First-principles data

With r²SCAN, we obtain for NaH5P2O6 (Cc) a mean atoms-in-molecules (AIM) basin volume for Na of 8.5 Å³, a mean atoms-in-molecules (AIM) basin volume for H of 4.4 Å³, a mean atoms-in-molecules (AIM) basin volume for P of 3.6 Å³ and a mean atoms-in-molecules (AIM) basin volume for O of 17.5 Å³.
Calculations on C14H20Cl2N2Na2O7S2 (C2) with r2SCAN+rVV10 yield a mean atoms-in-molecules (AIM) basin volume for Cl of 27.7 Å³.
Calculations on BiRh4La2As3 (P-4m2) with r²SCAN yield a mean atoms-in-molecules (AIM) basin volume for La of 21.2 Å³, a mean atoms-in-molecules (AIM) basin volume for Rh of 19.3 Å³, a mean atoms-in-molecules (AIM) basin volume for Bi of 21.8 Å³ and a mean atoms-in-molecules (AIM) basin volume for As of 18.7 Å³.
With r2SCAN+rVV10, we obtain for Bi2MnSe4 (C2/m) a mean atoms-in-molecules (AIM) basin volume for Bi of 24.4 Å³, a mean atoms-in-molecules (AIM) basin volume for Mn of 12.7 Å³ and a mean atoms-in-molecules (AIM) basin volume for Se of 30.8 Å³.
Calculations on BaSc2Sn2O (P4/mmm) with r²SCAN yield a mean atoms-in-molecules (AIM) basin volume for Ba of 26.9 Å³, a mean atoms-in-molecules (AIM) basin volume for Sc of 11.9 Å³, a mean atoms-in-molecules (AIM) basin volume for Sn of 37.6 Å³ and a mean atoms-in-molecules (AIM) basin volume for O of 15.9 Å³.
With r²SCAN, we obtain for Al3Th (P6_3/mmc) a mean atoms-in-molecules (AIM) basin volume for Th of 25.6 Å³ and a mean atoms-in-molecules (AIM) basin volume for Al of 19.8 Å³.
Calculations on GeO2 (R32) with r²SCAN yield a mean atoms-in-molecules (AIM) basin volume for Ge of 7.9 Å³ and a mean atoms-in-molecules (AIM) basin volume for O of 18.6 Å³.
With r²SCAN, we obtain for Rh2BiCaO6 (R3) a mean atoms-in-molecules (AIM) basin volume for Ca of 11.6 Å³, a mean atoms-in-molecules (AIM) basin volume for Bi of 16.2 Å³, a mean atoms-in-molecules (AIM) basin volume for Rh of 11.6 Å³ and a mean atoms-in-molecules (AIM) basin volume for O of 11.3 Å³.